DFT results

GGA-PBEsol run on Pd₄La₂CaSrAs₄ (space group C2/m, No. 12) finished: cell volume = 523.6 Å³, number of formula units Z = 2, volume per atom = 21.82 Å³
r²SCAN run on Co3Bi (space group I4/mmm) finished: cell volume = 114.0 Å³, number of atoms in the cell = 8, volume per atom = 14.25 Å³
r²SCAN run on Ca₄AsSe₂Cl (space group I4/mmm, No. 139) finished: cell volume (Z = 2) = 416.9 Å³, volume per atom = 26.05 Å³
GGA-PBEsol run on rock-salt scandium monocarbide (space group Fm-3m, No. 225) finished: cell volume = 99.76 Å³, number of atoms in the cell = 8, volume per atom = 12.47 Å³
GGA-PBEsol run on potassium iodide (KI) (space group Pm-3m, No. 221) finished: cell volume = 75.77 Å³, number of atoms in the cell = 2
GFN1-xTB (tight binding) run on Sn₂Si₂Ge (space group R3m, No. 160) finished: cell volume (hexagonal axes) = 795.6 Å³, number of formula units Z = 6
SOGGA run on ordered Hg₀.₅Cd₀.₅Se₀.₅Te₀.₅ (space group Fmm2, No. 42) finished: cell volume (64 atoms) = 1985 Å³, volume per atom = 31.01 Å³
HSE06+D3(BJ) run on SbS₂ (space group C2/m, No. 12) finished: cell volume (Z = 4) = 280.5 Å³, volume per atom = 23.37 Å³